MgHgCd2 (space group I4/mmm)
functional: DFT-r2SCAN
cell volume: 171.8 Å³
number of formula units Z: 2

beta-Sr2SiO4 (space group P21/c)
functional: DFT-r2SCAN
volume of the unit cell (Z = 4): 391.2 Å³

hexagonal Al2Ni4ZrHf (space group P-6m2)
functional: HSE12s+SOC
unit-cell volume (8 atoms): 113.9 Å³
volume per atom: 14.24 Å³

rhombohedral Cu3PdNi2P6 (space group R-3)
functional: AM05
cell volume V (hexagonal axes, 36 atoms): 487.9 Å³
volume per atom: 13.55 Å³

LaSiO3F (space group P-62c)
functional: DFT-r2SCAN
unit cell volume (Z = 6): 473.0 Å³

rhombohedral PtCs2Cl3I3 (space group R3m)
functional: DFT-PBE
unit cell volume (hexagonal axes): 1082 Å³
number of formula units Z: 3

PtI3 (space group P321)
functional: DFT (LDA)
remark: doubtful: it relaxed to a cell whose proportions differ from the given one's by over 8%
cell volume V: 354.9 Å³
number of atoms in the cell: 12
volume per atom: 29.57 Å³

Sr2Ga2Al2TeS7 (space group Cm)
functional: DFT-r2SCAN
cell volume: 698.8 Å³
number of formula units Z: 2
volume per atom: 24.96 Å³